Computed values

rhombohedral Br₂Eu₂S (R-3m) by r2SCAN+rVV10 => total magnetic moment 14.0 μB/formula unit
PrAuPb (P63mc) by HSEsol (remark: another spin order may be lower) => total magnetic moment 2.03 μB/formula unit
AuCu3-type Pb₃U by DFT-LDA => total magnetic moment 0.00 μB/formula unit
triclinic LiMo₆Na₃Se₈ (P1) by r2SCAN meta-GGA => total magnetic moment 0.00 μB/formula unit
orthorhombic Ba₂FLuO₃ (Pnma) by HSEsol => total magnetic moment 0.00 μB/formula unit
tetragonal MnNi₃ (I4/mmm) by r2SCAN meta-GGA => total magnetic moment 5.67 μB/formula unit
tetragonal CoFe₂Ni (P4mm) by DFT (PBEsol) (remark: another spin order may be lower) => total magnetic moment 7.15 μB/formula unit
trigonal MnN₂Na₂ (P-3m1) by DFT-LDA => total magnetic moment 2.39 μB/formula unit
hexagonal AgNiRh₆ (P-6m2) by vdW-DF-C09 (remark: another spin order may be lower) => total magnetic moment 3.02 μB/formula unit
orthorhombic S₃SbSc (Pnma) by r2SCANh => total magnetic moment 0.00 μB/formula unit
hexagonal BaSiZn (P-6m2) by DFT (PBEsol) => total magnetic moment 0.00 μB/formula unit
orthorhombic S₈SnVW₂ (Imm2) by r2SCAN+D3(BJ) (remark: another spin order may be lower) => total magnetic moment 1.25 μB/formula unit